Calculations on AuCsK<sub>2</sub>O<sub>2</sub> (space group Pnma, #62) with r²SCAN yield a m<sub>e</sub>* of 1.30 m_e.

With r²SCAN, we obtain for melt-quenched amorphous 46In<sub>2</sub>O<sub>3</sub>·35GeO<sub>2</sub>·19ZnO (remark: a learned potential made the glass) a static relative permittivity of 14.837.